DFT results

r²SCAN with HSE06 band edges predicts that interstitial H in La(CN2)Cl (P21/m) has a ZPL for capture of a valence-band hole (initial charge state -1) of 2.71 eV, a lattice relaxation energy for hole capture by the -1 charge state of 2.02 eV, a mean phonon energy Eph for capture of a hole by the -1 charge state of 25 meV, a lower bound on the HR factor for hole capture at charge -1 of 79.4 and a classical hole capture barrier (q = -1) of 0.06 eV.
r2SCAN gives IrPd₃B₂ (No. 6) a mean Ir Bader volume of 17.5 Å³, a mean Pd Bader volume of 15.3 Å³ and a mean B Bader volume of 6.2 Å³.
r2SCAN predicts that NiInBi (No. 186) has a lowest zone-centre optic mode frequency (negative when imaginary) of 47.40 cm⁻¹.
r²SCAN+U gives CsPuVCl₆ (No. 149) a magnitude of ms(Pu) with SOC of 4.56 μB and a magnitude of ms(V) with SOC of 2.51 μB.
r2SCAN predicts that CaLuZn (No. 107) (same cell size and shape as CaLaZn) has a ρ(300 K) of 32.2 uOhm cm.
HISS predicts that Ba2SrLa3Ca6 (I4mm) has a density of states within about 0.4 eV of the Fermi energy of 1.167 states/eV per atom.
PET-OMAD-S (machine-learned potential) predicts that TaNbCu₃Al₃ (No. 99) (-3% equibiaxial strain in (001)) has a volume of 14.0 Å³/atom.
r2SCAN predicts that FrAl₅S₈ (No. 12) has a heat of formation of -1.27 eV atom⁻¹.
r2SCAN predicts that La₂GaSn₂ (No. 12) has an electron occupation of the 4p subshell per gallium atom of 2.1, a Ga 4p-band center vs. EF (occupied states) of -2.85 eV, an electron occupation of the 5s subshell per tin atom of 1.3, a Sn 5s-band center vs. EF (occupied states) of -7.39 eV, an electron occupation of the 5p subshell per tin atom of 2.8 and a Sn 5p-band center vs. EF (occupied states) of -2.19 eV.
r2SCAN predicts that Co₂Ga₂Sn (No. 164) has a d ln M/d ln V of 8.90 and a B of 122 GPa.
optB88-vdW predicts that LiNbTe₂ (No. 194) has a lowest zone-centre optic mode frequency (negative when imaginary) of 35.26 cm⁻¹.
HSE06 predicts that SrBe₃O₄ (No. 190) has a calculated energy gap of 5.74 eV.